DFT results

CoScZn [Imma]; DFT (PBEsol); cell volume V: 171.6 Å³; number of atoms in the cell: 12